DFT results

At the PET-OMat-S (machine-learned potential) level, tetragonal Mg₄MnSTe₄ (I4̄, #82) shows a shear modulus (Hill average) of 12.29 GPa, a Young's modulus (Hill average) of 33.29 GPa, an elastic constant C11 of 50.38 GPa, an elastic constant C12 of 29.67 GPa, an elastic constant C13 of 33.46 GPa and an elastic constant C33 of 47.60 GPa. According to MACE-MPA-0 (machine-learned potential), monoclinic CaSnAs₂O₈ (C2/m, #12) has a shear modulus (Hill average) of 39.55 GPa, a Young's modulus (Hill average) of 97.06 GPa, a Poisson's ratio (Hill average) of 0.227, a longitudinal speed of sound in a polycrystal of 5.178 km/s, a transverse speed of sound in a polycrystal of 3.076 km/s and an elastic Debye temperature of 416.3 K. At the DFT-PBEsol level, Au2CdSiTe4 (I-42m) shows a shear modulus (Hill average) of 16.35 GPa, a Young's modulus (Hill average) of 44.60 GPa, an elastic constant C11 of 69.32 GPa, an elastic constant C12 of 48.36 GPa, an elastic constant C13 of 48.35 GPa and an elastic constant C33 of 64.51 GPa. According to DFT-PBEsol, Hf3VFe4 (P4/mmm) has a shear modulus (Hill average) of 71.02 GPa, a Young's modulus (Hill average) of 189.6 GPa, an elastic constant C11 of 329.7 GPa, an elastic constant C12 of 105.2 GPa, an elastic constant C13 of 139.1 GPa and an elastic constant C33 of 299.2 GPa. At the DFT-r2SCAN level, trigonal Zr₆N₆TeS₂ (P3̄1m, #162) shows a shear modulus (Hill average) of 80.73 GPa, a Young's modulus (Hill average) of 206.8 GPa, an elastic constant C11 of 266.2 GPa, an elastic constant C12 of 127.7 GPa and an elastic constant C13 of 93.80 GPa. According to SevenNet-l3i5 (machine-learned potential), orthorhombic BaFe₂Ga₅ (Immm, #71) (remark: doubtful: it relaxed to a cell whose proportions differ from the given one's by over 8%) has a shear modulus (Hill average) of 17.52 GPa, a Young's modulus (Hill average) of 46.16 GPa, a Poisson's ratio (Hill average) of 0.317, a longitudinal speed of sound in a polycrystal of 3.217 km/s, a transverse speed of sound in a polycrystal of 1.665 km/s and an elastic Debye temperature of 205.7 K. According to DFT-r2SCAN, Cd2Sn2BiAs3 (C2) has a shear modulus (Hill average) of 21.65 GPa, a Young's modulus (Hill average) of 56.51 GPa, a Poisson's ratio (Hill average) of 0.305, a longitudinal speed of sound in a polycrystal of 3.561 km/s, a transverse speed of sound in a polycrystal of 1.885 km/s and an elastic Debye temperature of 200.7 K. According to PET-OMat-S (machine-learned potential), tetragonal AgAl₄Si (P4/mmm, #123) has a shear modulus (Hill average) of 24.78 GPa, a Young's modulus (Hill average) of 67.19 GPa, an elastic constant C11 of 111.7 GPa, an elastic constant C12 of 55.39 GPa, an elastic constant C13 of 60.60 GPa and an elastic constant C33 of 122.8 GPa. At the Stillinger-Weber (force field) level, Cd3ZnSe2Te2 (R3m) shows a shear modulus (Hill average) of 24.20 GPa, a Young's modulus (Hill average) of 62.41 GPa, an elastic constant C11 of 84.06 GPa, an elastic constant C12 of 33.25 GPa, an elastic constant C13 of 30.82 GPa and an elastic constant C33 of 87.17 GPa. According to SevenNet-l3i5 (machine-learned potential), tetragonal V₂SiSb₃ (P4̄m2, #115) has a shear modulus (Hill average) of 45.70 GPa, a Young's modulus (Hill average) of 121.5 GPa, an elastic constant C11 of 151.6 GPa, an elastic constant C12 of 124.4 GPa, an elastic constant C13 of 66.51 GPa and an elastic constant C33 of 253.0 GPa. According to SevenNet-0 (machine-learned potential), monoclinic LaScAu₂O₆ (P2/m, #10) has a shear modulus (Hill average) of 26.82 GPa, a Young's modulus (Hill average) of 74.04 GPa, a Poisson's ratio (Hill average) of 0.380, a longitudinal speed of sound in a polycrystal of 4.300 km/s, a transverse speed of sound in a polycrystal of 1.890 km/s and an elastic Debye temperature of 258.2 K. At the DFT (LDA) level, rhombohedral K₃Cu₃Sb₂ (R3̄m, #166) shows a shear modulus (Hill average) of 13.03 GPa, a Young's modulus (Hill average) of 33.71 GPa, an elastic constant C11 of 45.38 GPa, an elastic constant C12 of 18.68 GPa and an elastic constant C13 of 16.86 GPa. According to MACE-MPA-0 (machine-learned potential), monoclinic ordered Pd₄Sn₀.₅Ge₀.₅ (C2/m, #12) has a shear modulus (Hill average) of 40.44 GPa, a Young's modulus (Hill average) of 110.3 GPa, a highest zone-centre vibration of the computed cell of 231.9 cm⁻¹, an energy of mixing from Pd4Sn and Pd4Ge in the Cmmm structure of 20.67 meV/atom, a Poisson's ratio (Hill average) of 0.364 and a longitudinal speed of sound in a polycrystal of 4.324 km/s. According to PET-OMAD-S (machine-learned potential), trigonal Zr₂MoC₂N (P3̄m1, #164) has a shear modulus (Hill average) of 157.1 GPa, a Young's modulus (Hill average) of 391.5 GPa, an elastic constant C11 of 446.8 GPa, an elastic constant C12 of 154.3 GPa, an elastic constant C13 of 168.9 GPa and an elastic constant C33 of 434.2 GPa. At the PET-OMat-S+D3(BJ) (machine-learned potential) level, trigonal ordered Mg₀.₅Zn₀.₅O (P3m1, #156) ((2,2) superlattice) shows a shear modulus (Hill average) of 44.51 GPa, a Young's modulus (Hill average) of 119.4 GPa, a Poisson's ratio (Hill average) of 0.341, a longitudinal speed of sound in a polycrystal of 6.627 km/s, a transverse speed of sound in a polycrystal of 3.254 km/s and an elastic Debye temperature of 475.0 K. According to MACE-MPA-0 (machine-learned potential), rhombohedral Ge₇STe₆ (R3̄m, #166) has a shear modulus (Hill average) of 31.41 GPa, a Young's modulus (Hill average) of 78.12 GPa, an elastic constant C11 of 90.45 GPa, an elastic constant C12 of 25.29 GPa, an elastic constant C13 of 38.45 GPa and an elastic constant C33 of 72.10 GPa. According to DFT-PBEsol, cubic BaSiCl₆ (Fm3̄m, #225) has a shear modulus (Hill average) of 7.34 GPa, a Young's modulus (Hill average) of 19.99 GPa, an elastic constant C11 of 61.45 GPa, an elastic constant C12 of 5.34 GPa and an elastic constant C44 of 1.57 GPa. At the BLYP level, cubic LiLuRhSb (F4̄3m, #216) shows a shear modulus (Hill average) of 36.72 GPa, a Young's modulus (Hill average) of 96.75 GPa, an elastic constant C11 of 118.2 GPa, an elastic constant C12 of 73.31 GPa, an elastic constant C44 of 51.10 GPa and a Poisson's ratio (Hill average) of 0.317. According to SevenNet-0 (machine-learned potential), CrAl5 (P-62m) has a shear modulus (Hill average) of 27.78 GPa, a Young's modulus (Hill average) of 75.58 GPa, an elastic constant C11 of 137.2 GPa, an elastic constant C12 of 74.95 GPa, an elastic constant C13 of 70.09 GPa and an elastic constant C33 of 113.0 GPa. At the Stillinger-Weber (force field) level, Cd3Hg2Te5 (R3m) shows a shear modulus (Hill average) of 17.56 GPa, a Young's modulus (Hill average) of 46.31 GPa, an elastic constant C11 of 68.16 GPa, an elastic constant C12 of 30.87 GPa, an elastic constant C13 of 28.48 GPa and an elastic constant C33 of 70.37 GPa. According to DFT-r2SCAN, RuAlO4 (P21/c) (remark: doubtful) has a shear modulus (Hill average) of 109.3 GPa, a Young's modulus (Hill average) of 282.9 GPa, a Poisson's ratio (Hill average) of 0.293, a longitudinal speed of sound in a polycrystal of 8.325 km/s, a transverse speed of sound in a polycrystal of 4.500 km/s and an elastic Debye temperature of 697.7 K. At the SevenNet-0+D3(BJ) (machine-learned potential) level, monoclinic Cs₄H₄TeSSe₂ (Cm, #8) shows a shear modulus (Hill average) of 4.59 GPa, a Young's modulus (Hill average) of 11.68 GPa, a highest zone-centre vibration of the computed cell of 2783 cm⁻¹, a Poisson's ratio (Hill average) of 0.273, a longitudinal speed of sound in a polycrystal of 2.000 km/s and a transverse speed of sound in a polycrystal of 1.118 km/s. At the PET-OMAD-S (machine-learned potential) level, Zn5Se3Te2 (C2/m) shows a shear modulus (Hill average) of 32.71 GPa, a Young's modulus (Hill average) of 82.20 GPa, a Poisson's ratio (Hill average) of 0.256, a longitudinal speed of sound in a polycrystal of 3.850 km/s, a transverse speed of sound in a polycrystal of 2.203 km/s and an elastic Debye temperature of 267.7 K. At the MACE-MPA-0 (machine-learned potential) level, Ta3Pt2 (I4/mmm) shows a shear modulus (Hill average) of 80.89 GPa, a Young's modulus (Hill average) of 213.5 GPa, an elastic constant C11 of 271.5 GPa, an elastic constant C12 of 188.2 GPa, an elastic constant C13 of 142.5 GPa and an elastic constant C33 of 289.6 GPa.